First-principles data

Cs2ZrCl6 (#164), +1% uniaxial strain along [1-100] / HSE06 / lowest ω_opt(Γ) (< 0 if imaginary): 34.77 cm^-1